Simulation summary

Ca2YPt (space group Amm2) was studied in r²SCAN, where its minimum Y–Pt interatomic distance equals 2.86 Å and its minimum Ca–Pt interatomic distance equals 3.00 Å.